formula & space group & case & theory & remark & avg. transverse strain εT [%] \\
\hline
α-quartz SiO2 & P3121 & +2.4% uniaxial strain along [0001] & PBEsol & doubtful & -0.060 \\